C₁₂H₁₁NO₃ (P1̄) was studied in r2SCAN+rVV10, where its energy offset between the first and second valence bands equals 0.03 eV. Na2PmErTe4 (P2/m) was studied in r2SCAN+rVV10, where its energy offset between the first and second valence bands equals 0.00 eV. Within DFT-r2SCAN, F₆LiSiTl (P312) is found to have an energy offset between the first and second valence bands of 1.32 eV. C₂₀H₁₆N₂ (P2₁) was studied in r2SCAN+rVV10, where its energy offset between the first and second valence bands equals 0.11 eV. sodium aluminum double tungstate (NaAlW₂O₈) (C2/c) was studied in DFT-r2SCAN, where its energy offset between the first and second valence bands equals 0.00 eV. Fr₂KTaTe₄ (I4̄2m) was studied in r2SCAN+rVV10, where its energy offset between the first and second valence bands equals 0.00 eV. Within DFT-r2SCAN, CoH₆Nd (R3̄m) is found to have an energy offset between the first and second valence bands of 0.07 eV. Ba₃N₆Re₂Sr (P3̄m1) was studied in DFT-r2SCAN, where its energy offset between the first and second valence bands equals 0.34 eV. C₄H₁₂O₆P₂ (P1̄) was studied in r2SCAN+rVV10, where its energy offset between the first and second valence bands equals 0.08 eV. Within DFT-r2SCAN, LiO₉P₃Pb (P1̄) is found to have an energy offset between the first and second valence bands of 0.09 eV. CaPTe₃ (P2₁/c) was studied in r2SCAN+rVV10, where its energy offset between the first and second valence bands equals 0.00 eV. CaO₆OsRa (P312) was studied in DFT-r2SCAN, where its energy offset between the first and second valence bands equals 0.14 eV. FrLiMgS₂ (I4̄m2) was studied in r2SCAN+rVV10, where its energy offset between the first and second valence bands equals 0.00 eV. C₇H₄AsF₇N₄S₃ (P1̄) was studied in r2SCAN+rVV10, where its energy offset between the first and second valence bands equals 0.10 eV. SnSr₂ (Pnma) was studied in DFT-r2SCAN, where its energy offset between the first and second valence bands equals 0.11 eV. ReO3-type scandium trifluoride was studied in DFT-r2SCAN, where its energy offset between the first and second valence bands equals 0.00 eV. Cs₂Li₂O₄Ti (P1̄) was studied in DFT-r2SCAN, where its energy offset between the first and second valence bands equals 0.03 eV. Within DFT-r2SCAN, HfPd₂Sn₂Zr (Pm) is found to have an energy offset between the first and second valence bands of 0.00 eV. Within DFT-r2SCAN, AlF₆In₂Na (Fm3̄m) is found to have an energy offset between the first and second valence bands of 0.00 eV. At₄CuIn (I4̄) was studied in r2SCAN+rVV10, where its energy offset between the first and second valence bands equals 0.00 eV. CaLuAgS3 (C2/m) was studied in DFT-r2SCAN, where its energy offset between the first and second valence bands equals 0.68 eV. Within DFT-r2SCAN, Ca₂GaNbO₆ (P2₁/c) is found to have an energy offset between the first and second valence bands of 0.00 eV. Within DFT-r2SCAN, BaF₆S (C2) is found to have an energy offset between the first and second valence bands of 0.44 eV. Ba4SbPO (I4mm) was studied in r2SCAN+rVV10, where its energy offset between the first and second valence bands equals 0.00 eV. Within r2SCAN+rVV10, BaCaMgP₂ (Cmc2₁) is found to have an energy offset between the first and second valence bands of 0.21 eV. Sr2TaN3 (Cmc21) was studied in DFT-r2SCAN, where its energy offset between the first and second valence bands equals 0.01 eV. Within r2SCAN+rVV10, C₁₁H₁₃NO₃ (P2₁) is found to have an energy offset between the first and second valence bands of 0.03 eV. Li4InF7 (F-43m) was studied in DFT-r2SCAN, where its energy offset between the first and second valence bands equals 0.00 eV. Within r2SCAN+rVV10, chlorobenzoic acid (C₇H₅O₂Cl) (P1̄) is found to have an energy offset between the first and second valence bands of 0.01 eV. Within r2SCAN+rVV10, NaTlCdCl6 (P-31c) is found to have an energy offset between the first and second valence bands of 0.00 eV. Within DFT-r2SCAN, F₄FrSc (Cmcm) is found to have an energy offset between the first and second valence bands of 0.00 eV. LiS₄TaTl₂ (C2) was studied in r2SCAN+rVV10, where its energy offset between the first and second valence bands equals 0.63 eV.